ScCoAs (space group P6̄2m) by r²SCAN -> field gradient Vzz (Sc) 0.41 ×10²¹ V/m², field gradient's asymmetry (Sc) 0.23, quadrupole coupling size (Sc) 2.17 MHz, highest NQR line (Sc) 0.463 MHz, field gradient Vzz (Co) -0.16 ×10²¹ V/m², field gradient's asymmetry (Co) 0.12
Cs₂NaTaTe₂Se₂ (space group C2) by GGA-PBEsol -> longitudinal speed of sound in a polycrystal 2.061 km/s, transverse speed of sound in a polycrystal 1.063 km/s, elastic Debye temperature 106.0 K
TaNb₂Pd (space group Cmmm) by r²SCAN -> states at the Fermi level per eV per atom of its element (Ta 5d) 0.68, states at the Fermi level per eV per atom of its element (Nb 4d) 0.88, states at the Fermi level per eV per atom of its element (Pd 4d) 0.27
Ba₃YScS₆ (space group R3̄c) by r²SCAN+rVV10 -> electron mass (in the ab plane) 7.0 m_e, electron mass (along c) 0.41 m_e
ordered Hg₀.₂Cd₀.₈S(011̄20) surface (space group R3m), outermost layer HgCd₄S₅, subsurface HgCd₄S₅, from the bulk band edges by HSE -> surface electron affinity 4.86 eV
AgPS (space group Pnma) by GW (G₀W₀@r²SCAN) -> computed least direct gap 1.17 eV, quasiparticle weight at valence top 0.75, quasiparticle weight at conduction bottom 0.77, computed band gap with spin-orbit coupling 1.00 eV, computed least direct gap with spin-orbit coupling 1.17 eV
P4̄m2 AlInP₂ (112) [zincblende (110)]/P6₃mc ZnO (112̄0) interface by r²SCAN+rVV10 -> work of separation 1.29 J/m², shortest distance across 1.67 Å, interface dipole 0.15 eV
CuHg₂AlTe₄ (space group Pmn2₁), point defect V_Te, 2a site (0, 0.14, 0.65), most favorable growth conditions for the defect by r²SCAN+rVV10 with HSE06 band edges -> formation energy with Fermi level in mid gap 1.34 eV
ordered Sr₀.₅Ca₀.₅O₂ (space group P4/mmm), temperature: 600, bands: hse06, doping: 19 by Boltzmann transport with scattering in proportion to the density of states (r²SCAN's bands fitted to HSE06's, with spin-orbit coupling) -> Seebeck coefficient with 10¹⁹ electrons per cm³ at 600 K, with scattering in proportion to the density of states -310 μV/K, Seebeck coefficient with 10¹⁹ holes per cm³ at 600 K, with scattering in proportion to the density of states 538 μV/K
Bi₄Au₃O₁₂ (space group Im3̄) by r²SCAN -> unscreened plasma energy of free electrons 2.29 eV, sunlight absorbed by an opaque piece 72 %, daylight through a 10 nm film 54 %, mean interband ε2 from 800 to 2500 nm 9.4
LiSc₂NbO₆ (space group P2₁/c) by GGA-PBEsol -> volume 10.9 Å³/atom
Ba₂GeBr₆ (space group P2₁/c) by HSE -> computed band gap 3.83 eV
FeZn (space group I4/mmm) by r²SCAN -> magnetisation 1.15 T, spin polarisation at Fermi level -2 %
LiBa₄MnWTeO₁₂ (space group P3m1) by r²SCAN+U -> density 6.69 g/cm³, energy above competing phases 1 meV/atom
Au₂ZnSiTe₄ (space group I4̄) by PET-OMat-S (machine-learned potential) -> shear modulus (Hill average) 19.47 GPa, Young's modulus (Hill average) 51.11 GPa, elastic constant C11 62.17 GPa, elastic constant C12 36.75 GPa, elastic constant C13 37.45 GPa, elastic constant C33 60.84 GPa
I4/mcm Ni2B(101) on Fm-3m Cu(100), fit 3 by r²SCAN+rVV10 -> work of separation 3.87 J/m², shortest distance across 2.05 Å, contact potential 0.294 eV
NiAlS₂ (space group I2₁2₁2₁), at T = 600 K by r²SCAN -> median free path (heat carriers) 24 nm, median speed (heat carriers) 2.9 km/s, median lifetime (heat carriers) 8.3 ps
ScRhIrIn (space group F4̄3m) by r²SCAN -> states at the Fermi level per eV per atom of its element (Sc 3d) 0.13, states at the Fermi level per eV per atom of its element (Rh 4d) 0.31, states at the Fermi level per eV per atom of its element (Ir 5d) 0.17, states at the Fermi level per eV per atom of its element (In 5s) 0.006, states at the Fermi level per eV per atom of its element (In 5p) 0.12
ordered Hg₀.₂₅Zn₀.₇₅S (space group Pmn2₁), p-type conduction by r²SCAN with spin–orbit coupling -> Seebeck coefficient at 900 K (doping 1e+18 per cm³) 718 μV/K, Seebeck coefficient at 900 K (doping 1e+19 per cm³) 520 μV/K, Seebeck coefficient at 900 K (doping 1e+20 per cm³) 326 μV/K, Seebeck coefficient at 900 K (doping 1e+21 per cm³) 150 μV/K
Y4Rh2Ga (space group R-3m) by r²SCAN -> states at the Fermi level 0.56 per eV per atom
CaPdTe (space group I4₁md) by GGA-PBEsol -> bulk modulus 67 GPa
La₂₁Mn₈C₁₂Bi₇ (space group Fm3̄m), point defect V_C⁰, carbon-rich environment by r²SCAN -> unrelaxed formation energy 1.56 eV, change of net moment 0.5 μB
ZrO₂–crystalline HfTaC₂ interface, with 2 O/nm² at the interface by r²SCAN (remark: a learned potential made the glass) -> work function of the parted electrode 5.416 eV, unrelaxed work of separation 4.160 J/m²
CrRh₈ (space group I4/mmm) by r²SCAN -> site moments (Cr) 2.52 μB
Ni8Ge (space group I4/mmm) by MS1 -> net magnetic moment 0.49 μB/atom
CuAgAu₄Zn₂ (space group R3̄m) by r²SCAN -> resistivity times mean free path along worst axis 12.0 ×10⁻¹⁶ Ω m²
RbV₃O₈ (space group P2₁/m) by r²SCAN -> bulk modulus 32 GPa
Sc₃TeS (space group P2₁/m) by r²SCAN -> interband ε2 (3 eV) 7.0, interband ε2 (5 eV) 6.9
BaAgZnF₇ (space group P2₁/c) by r²SCAN -> net magnetic moment 0.00 μB/atom
MgSc₂S₃ (space group P3̄m1) by r²SCAN -> interband ε2 (0.5 eV) 25, interband ε2 (0.75 eV) 6.1, interband ε2 (1 eV) 3.6, interband ε2 (1.25 eV) 5.6, interband ε2 (1.5 eV) 9.2, interband ε2 (2 eV) 12
K₃SeBrF₆ (space group P4/mbm) by r²SCAN -> distance to the next valence band 0.00 eV
Mg₃Cu₄S₅Se₂ (space group R3m) by GGA-PBEsol -> lowest optical phonon at the zone centre (negative if imaginary) 15.91 cm⁻¹